Crystal; Symmetry; Functional; Sizes of spin moments (with spin-orbit coupling, Pu) [μB]; Net spin moment (with spin-orbit coupling) [μB per formula unit]
NaTlPuBr6; P-31c; r2SCAN+rVV10; 3.82; 3.86
Rb3Li2PuF9; P-3m1; DFT (r2SCAN); 3.33; 3.84